Calculated properties

Calculations on 2H-WSSe (space group P63mc) with LDA yield a conventional cell volume of 109.6 Å³ and a number of atoms in the cell of 6.
Calculations on CuTiGe (space group I4/mmm) with HSE06 yield a conventional cell volume (Z = 4) of 174.1 Å³.
With vdW-DF2, we obtain for zinc-blende CdS (space group F-43m) a conventional cell volume (Z = 4) of 224.0 Å³ and a volume per atom of 28.00 Å³.
With r2SCAN, we obtain for Na3Cr3TiSe8 (space group R-3m) a conventional cell volume (hexagonal axes) of 985.1 Å³ and a number of atoms in the cell of 45.
With r2SCAN, we obtain for Co13Ir2 (space group P-1) a conventional cell volume of 172.1 Å³ and a number of formula units Z of 1.
With BEEF-vdW, we obtain for InBSb2 (space group P3m1) a conventional cell volume of 108.2 Å³ and a number of atoms in the cell of 4.
Calculations on olivine-type calcium thiosilicate with r2SCAN+rVV10 yield a conventional cell volume (Z = 4) of 681.8 Å³ and a volume per atom of 24.35 Å³.
Calculations on BaCaZn (space group P21/m) with PET-OMAD-S (machine-learned potential) yield a conventional cell volume of 216.4 Å³ and a number of atoms in the cell of 6.
With PET-OMAD-S+D3(BJ) (machine-learned potential), we obtain for Hg2SnSiP4 (space group I-4) a conventional cell volume of 354.9 Å³, a number of formula units Z of 2 and a volume per atom of 22.18 Å³.
With r2SCAN, we obtain for ordered YAs0.75Sb0.25 (space group Cmmm) a conventional cell volume (16 atoms) of 415.8 Å³ and a volume per atom of 25.98 Å³.
With HSEsol, we obtain for NaHg6InSi4O4F24 (space group C2) a conventional cell volume (Z = 2) of 949.6 Å³.
Calculations on sodium carbonate (space group P63/mcm) with PBE yield a conventional cell volume (12 atoms) of 136.0 Å³.
With PET-OMat-S (machine-learned potential), we obtain for TaWMo (space group P3m1) a conventional cell volume of 51.49 Å³ and a number of formula units Z of 1.
Calculations on Ta2Nb2C3 (space group R3m) with MACE-MPA-0 (machine-learned potential) yield a conventional cell volume (hexagonal axes) of 261.0 Å³ and a number of formula units Z of 3.
With PBEsol, we obtain for AgAu (space group P4/mmm) a conventional cell volume of 33.48 Å³, a number of atoms in the cell of 2 and a volume per atom of 16.74 Å³.
Calculations on CdSn3Te4 (space group P4/mmm) with r2SCAN yield a conventional cell volume (8 atoms) of 249.6 Å³.
Calculations on LiAg2O2 (space group P2/m) with r2SCAN yield a conventional cell volume of 83.20 Å³, a number of atoms in the cell of 5 and a volume per atom of 16.64 Å³.
With rVV10, we obtain for BiSbSeTe2 (space group R-3m) a conventional cell volume (hexagonal axes) of 994.7 Å³ and a number of formula units Z of 6.
With r2SCAN+U+rVV10, we obtain for CoInTeO5 (space group P-1) a conventional cell volume (32 atoms) of 386.9 Å³.
Calculations on LaCuAuGe2 (space group I-4m2) with HSE06 yield a conventional cell volume of 195.6 Å³, a number of formula units Z of 2 and a volume per atom of 19.56 Å³.
Calculations on RuRhAl2 (space group P4/mmm) with PBE yield a conventional cell volume of 54.01 Å³, a number of formula units Z of 1 and a volume per atom of 13.50 Å³.
Calculations on CaPtO3 (space group Cmcm) with r2SCAN yield a conventional cell volume (Z = 4) of 230.3 Å³.
Calculations on KAgTiSe3 (space group P21/m) with r2SCAN+rVV10 yield a conventional cell volume (Z = 2) of 285.6 Å³.
Calculations on CaLaAuCu (space group P3m1) with r2SCAN+SOC yield a conventional cell volume (Z = 1) of 105.9 Å³ and a volume per atom of 26.47 Å³.
With PBEsol, we obtain for Hf3NbPd8 (space group Immm) a conventional cell volume (24 atoms) of 390.2 Å³.
With r2SCAN, we obtain for Li2CdSnGe (space group Imma) a conventional cell volume of 410.0 Å³ and a number of atoms in the cell of 20.
With PBEsol, we obtain for Nb2Cr3Mo (space group R-3m) a conventional cell volume (hexagonal axes, 18 atoms) of 258.1 Å³.
With r2SCAN, we obtain for B3 aluminum arsenide a conventional cell volume of 183.1 Å³ and a number of atoms in the cell of 8.
Calculations on SnGe10C3 (space group Imm2) with PET-MAD-S 1.6 (machine-learned potential) yield a conventional cell volume of 525.7 Å³ and a number of formula units Z of 2.
With HSE06, we obtain for ordered Mg0.25Hg0.75Se (space group P-43m) a conventional cell volume of 229.1 Å³ and a number of atoms in the cell of 8.
Calculations on FeCoPdMn (space group Pmmm) with PBEsol yield a conventional cell volume (Z = 1) of 50.65 Å³ and a volume per atom of 12.66 Å³.
With PBEsol, we obtain for YAu2Ga2 (space group P4/nmm) a conventional cell volume of 192.0 Å³ and a number of formula units Z of 2.